First-principles data

formula  symmetry  case  theory  remark  result
orthorhombic SrEuIr₄Ge₄  Cmmm  -  r2SCAN  -  V/N 18.7 A^3/atom
orthorhombic ErIrSi  Pnma  -  r2SCAN  -  bare intraband plasma frequency ħω_p 2.67 eV; lowest principal unscreened plasma frequency 2.18 eV; energy of the lowest plasmon mode 18.64 eV; solar energy absorption of an opaque layer 54 %; luminous transmittance T_lum for a 10 nm thin film 32 %; width of the hyperbolic frequency range 0.00 eV
chalcopyrite BeSiN2  I-42d  +2% biaxial strain in the (110) plane, other dimensions held  HSE06+BSE  -  n_BSE(589 nm) 2.189
P6₂22 NbGe₂ (101̄0) grown on P3̄m1 AgScSe₂ (101̄0)  -  -  r²SCAN+rVV10  -  shortest interfacial contact distance 2.50 Å; interfacial dipole -1.10 eV
rhombohedral BeHg₆Te₇  R3  Zn(Hg) center (site 1 of 2), 1 in 12  SevenNet-l3i5 (machine-learned potential)  -  ΔE_sub -0.58 eV
orthorhombic BiMg₂IrO₈  Cmmm  -  r2SCAN  -  ε_2^inter(3 eV) 8.4; ε_2^inter(5 eV) 3.0
hexagonal CaRh₃SnSi  P6̄m2  -  r2SCAN  -  V/N 18.1 A^3/atom
Fm3̄m VH₂ (111) grown on P6₃mc ZnS (0001)A  -  -  r²SCAN+rVV10  this method failed a lab check: work of separation  work of separation 0.93 J/m²
trigonal Ga₂B₆N₅P₃  P3m1  -  PBEsol  -  V/N 9.4 A^3/atom
cubic LiGaRh₄O₈  F4̄3m  -  r2SCAN  -  ΔE(VB1–VB2) 0.00 eV
tetragonal Ba₂HfSe₂S₂  I4/mmm  F(Se) center  r²SCAN+rVV10 with HSE06 band edges  -  (+/0) donor level above the valence band 1.40 eV; (+/0) donor level below the conduction band 0.01 eV
monoclinic Na₂BiSbSe₄  P2₁/c  -  r2SCAN  -  K_0 25 GPa
triclinic TlCdFe₂Br₈  P1  -  r²SCAN+U+rVV10  -  effective mass of electrons 18.00 m₀
ZrTiSe4  P2/m  -3% uniaxial strain along [010]  rVV10  -  a 6.153 Å; cell length b 3.596 Å; length of lattice vector c 6.464 Å; density 5.282 g/cc; average nearest-neighbour interatomic distance 2.618 Å; shortest Se–neighbor distance in the first coordination shell 2.592 Å
monoclinic In₃Al₃As₄P₂  Cm  at 1.5 GPa  r2SCAN  -  a 15.16 Å; cell length b 4.075 Å; length of lattice vector c 9.742 Å; density 4.515 g/cc; average nearest-neighbour interatomic distance 2.444 Å; shortest In–neighbor distance in the first coordination shell 2.521 Å
Mg5CdO6  C2/m  -  r²SCAN's bands fitted to HSE06's (with spin-orbit coupling)  -  input bandgap (HSE06+SOC) 4.55 eV
tetragonal Ca₂Co₃As₄  P4̄m2  -  r2SCAN  -  calculated VBM–CBM gap 0.00 eV
CaLa2CBi  P4/mmm  -  r2SCAN  -  a 5.229 Å; length of lattice vector c 5.051 Å
tetragonal Hf₃Pd  P4/mmm  -  HSE12s  -  lowest zone-centre optic mode frequency (negative when imaginary) 89.23 cm^-1
tetragonal FeB₂O₄  I4̄  -  HSE06  -  magnetic moment 0.00 μB/atom
amorphous Lu₀.₆Zr₀.₄O₁.₇–GaN interface  -  -  r²SCAN with hybrid band edges  a learned potential made the glass  VBM of GaN relative to Lu₀.₆Zr₀.₄O₁.₇ 1.175 eV
Cs2CrCl4  I4/mmm  -  r²SCAN+U+rVV10  -  volume scaling exponent of the magnetic moment -0.04; bulk modulus (K) 22.3 GPa
orthorhombic Sc₆Ni₅Ga  Cmmm  -  r2SCAN  -  calculated VBM–CBM gap 0.00 eV
Hf2Ni3Ag  P4mm  -  r2SCAN  -  Hf 5d PDOS at E_F (states/eV/Hf atom) 0.40; Ni 3d PDOS at E_F (states/eV/Ni atom) 0.28; Ag 4d PDOS at E_F (states/eV/Ag atom) 0.022
rhombohedral ScHf₄C₃N₂  R3̄m  -  r2SCAN  -  N(E_F) including spin-orbit coupling 0.14 per eV per atom; cohesive energy with SOC 7.57 eV atom⁻¹
HfPd5Cu2  I4/mmm  -  r2SCAN  -  real part of the dielectric function at 633 nm 1.1; imaginary relative permittivity (2nk) at 633 nm 29
corundum Al₂O₃  -  interstitial nitrogen (Nᵢ) diffusion, -3 charge state  CCSD(T) embedded in RPA+  this method missed its lab check  energy barrier for migration in three dimensions 2.53 eV
fcc Ho  -  -  r2SCAN  -  perceptual lightness L* 79; color coordinate a* 1; b* coordinate in CIELAB colour space 1; C* (CIELAB color) 1
orthorhombic Y₂NiRhAl₄  Amm2  -  r2SCAN  metallic, and in good metals electrons carry most of the heat  Pugh's ratio B/G 1.82; longitudinal sound velocity v_L 5.75 km s⁻¹; transverse speed of sound 3.24 km s⁻¹; mean sound velocity v_m 3.60 km s⁻¹; T_Debye 407 K; minimum lattice contribution to the thermal conductivity 0.98 W/(m K)
Sr2Pt6BAs  I4mm  -  r2SCAN  -  perceptual lightness L* 80; color coordinate a* -2; b* coordinate in CIELAB colour space 1; C* (CIELAB color) 2
Li2CaThS4  P2/m  -  r²SCAN shifted to the HSE06 gap  -  lowest photon energy with direct absorption coefficient α_dir ≥ 1 μm⁻¹ 3.67 eV; calculated E_onset − E_g 0.72 eV; lowest photon energy with direct absorption coefficient α_dir ≥ 10 μm⁻¹ 4.03 eV; direct optical absorption coefficient α at λ = 589 nm 0.00 per μm; ideal solar cell efficiency for a 0.5 μm thick absorber with direct absorption only 1.2 %
orthorhombic Al₃B₂As₅  Imm2  +3% biaxial strain in the (100) plane  PET-MAD-S 1.6+D3(BJ) (machine-learned potential)  without LO-TO splitting  highest Γ-point phonon frequency 568 cm^-1